CoCs2O3 (Cmcm, no. 63) / hybrid DFT (HSE06) / conventional cell volume 544.3 Å³ / number of atoms in the cell 24
C6H3I3 (C2/c) / rVV10 / unit cell volume 880.0 Å³ / number of atoms in the cell 48 / volume per atom 18.33 Å³
Hf2FeCoSb2 (P-4m2) / DFT (r2SCAN) / unit-cell volume 112.2 Å³ / number of formula units Z 1
potassium strontium carbonate fluoride (KSr(CO3)F) (P-6m2, no. 187) / DFT (r2SCAN) / cell volume V (Z = 1) 112.3 Å³ / volume per atom 16.04 Å³
FeOsBaO6 (P312, no. 149) / DFT-PBEsol (remark: doubtful) / unit cell volume 125.3 Å³ / number of atoms in the cell 9
CuAg2ClBr2 (P3m1, no. 156) / DFT-PBE / cell volume 132.7 Å³ / number of formula units Z 1
Ta2Zn4O9 (P-3c1, no. 165) / DFT (r2SCAN) / cell volume V 329.7 Å³ / number of atoms in the cell 30
cubic hafnium oxide (Fm-3m, no. 225) / LAK / cell volume 130.5 Å³ / number of atoms in the cell 12
Ca2LaAlO (P4/mmm) / TM / cell volume (Z = 1) 116.9 Å³ / volume per atom 23.37 Å³
Au2LaSrP2 (P-3m1, no. 164) / rSCAN / conventional cell volume (Z = 1) 137.9 Å³
W5Nb2Ta (Fmmm, no. 69) / PET-MAD-S 1.6 (machine-learned potential) / unit-cell volume (Z = 4) 534.2 Å³ / volume per atom 16.69 Å³
RbYS2 (P-3m1) / DFT-PBEsol / unit cell volume (Z = 1) 106.8 Å³